Compound; Symmetry; Functional; States at the Fermi level [per eV per atom]
AuCa4Ni; C2/c; DFT-r2SCAN; 0.56
Sc4PtCu3; P4/mmm; DFT-r2SCAN; 0.66
NbMnPd6; P4/mmm; DFT-r2SCAN; 0.25
Au2BaGe2; I4/mmm; DFT-r2SCAN; 0.47
CrFe8; I4/mmm; DFT-r2SCAN; 0.38
CaSe3Ti; P6_3/mmc; r2SCAN+rVV10; 0.30
Ba2BiSnS5; Cmc21; r2SCAN+rVV10; 0.17
PVZr; Pnma; DFT-r2SCAN; 0.44